formula & space group & theory & result \\
\hline
monoclinic GaAlAg$_{4}$Y$_{6}$ & No. 12 & HISS & unit cell volume 577.2 Å³; number of atoms in the cell 24; volume per atom 24.05 Å³ \\
defect chalcopyrite Al$_{2}$CdTe$_{4}$ & - & PBE & unit-cell volume (Z = 2) 472.4 Å³ \\
cubic HfCoTe & No. 216 & r2SCAN & unit-cell volume (Z = 4) 221.9 Å³; volume per atom 18.49 Å³ \\
cubic AlCsSe$_{2}$ & No. 227 & MACE-MPA-0 (machine-learned potential) & unit cell volume (32 atoms) 1273 Å³ \\
orthorhombic GaDy$_{2}$Ge$_{2}$ & No. 71 & r2SCAN & unit cell volume 212.5 Å³; number of atoms in the cell 10 \\
hexagonal RbGa$_{3}$Se$_{2}$O$_{6}$F$_{6}$ & No. 186 & r2SCAN & conventional cell volume 524.2 Å³; number of formula units Z 2 \\
XeF3 & P21/c & rVV10 & unit-cell volume (Z = 4) 291.5 Å³; volume per atom 18.22 Å³ \\
hexagonal IrB$_{3}$ & No. 194 & r2SCAN & unit cell volume (Z = 2) 68.24 Å³ \\
NaRu2P2 & I4/mmm & r2SCAN & volume of the unit cell 154.7 Å³; number of atoms in the cell 10 \\
orthorhombic Zr$_{3}$HfSi$_{5}$Se & No. 63 & r2SCAN & conventional cell volume (Z = 4) 701.2 Å³; volume per atom 17.53 Å³ \\
tetragonal LiOH & No. 129 & optB86b-vdW & unit cell volume (6 atoms) 53.34 Å³; volume per atom 8.890 Å³ \\
tetragonal CuSrSF & No. 129 & r2SCAN & conventional cell volume 134.1 Å³; number of formula units Z 2 \\
monoclinic Pd$_{7}$Y$_{3}$Ge$_{4}$ & No. 12 & r2SCAN & conventional cell volume 496.4 Å³; number of atoms in the cell 28 \\
monoclinic LiPtCaSr & No. 8 & PET-OMat-S (machine-learned potential) & cell volume (24 atoms) 727.3 Å³ \\
monoclinic C$_{17}$H$_{16}$O$_{4}$S$_{2}$ & No. 15 & r2SCAN+rVV10 & volume of the conventional unit cell 1509 Å³; number of formula units Z 4 \\
monoclinic Bi$_{2}$CuAgNi$_{4}$ & No. 6 & PBEsol & volume of the unit cell (8 atoms) 125.0 Å³ \\